- ScRh2Cd (Fm-3m), neutral Rh vacancy: r²SCAN change in total supercell magnetisation on introducing a vacancy 0.00 Bohr magnetons
- monoclinic AgCdGaTe3 (Cm, No. 8), point defect Vac_Cd[0]: r2SCAN+rVV10 change in total supercell magnetisation on introducing a vacancy 0.00 Bohr magnetons
- tetragonal Ag2InGaSe4 (I-4, No. 82), point defect Vac_Ag[0]: r²SCAN change in total supercell magnetisation on introducing a vacancy 0.00 Bohr magnetons
- tetragonal Cs2MnF5 (P4/mmm, No. 123), point defect Vac_Mn[0]: r2SCAN+U change in total supercell magnetisation on introducing a vacancy 1 Bohr magnetons
- orthorhombic LaHf3N5 (Cmcm, No. 63), point defect Vac_N[0]: r²SCAN change in total supercell magnetisation on introducing a vacancy 0.99 Bohr magnetons
- cubic Mg2Ge3O8 (P4332, No. 212), point defect Vac_O[0]: r²SCAN change in total supercell magnetisation on introducing a vacancy 0.00 Bohr magnetons
- Ca5Ir3O12 (P-62m), neutral O vacancy: r²SCAN change in total supercell magnetisation on introducing a vacancy 0.19 Bohr magnetons
- monoclinic Ta3Ru8Sn5 (Cm, No. 8), point defect Vac_Ru[0]: r²SCAN change in total supercell magnetisation on introducing a vacancy 0.00 Bohr magnetons